Simulation summary

Crystal, Symmetry, Functional, Result
monoclinic Cs2CrCl5·4H2O, #15, r2SCAN+U, energy above the convex hull 0.0 meV atom⁻¹; crystal density 2.59 g/cc
cubic calcium palladium oxide (Ca6PdO8), #225, r2SCAN meta-GGA, energy above the convex hull 0.0 meV atom⁻¹; cohesive energy (E_coh) 5.35 eV atom⁻¹; crystal density 3.76 g/cc
monoclinic manganese hafnium fluoride (Mn2HfF8), #12, r2SCAN+U, energy above the convex hull 45 meV atom⁻¹; crystal density 5.07 g/cc; ΔEf with SOC -3.424 eV atom⁻¹
Cd2UTcO8, Cmmm, r2SCAN meta-GGA, energy above the convex hull 51 meV atom⁻¹; cohesive energy (E_coh) 5.07 eV atom⁻¹; crystal density 7.15 g/cc; ΔEf with SOC -2.036 eV atom⁻¹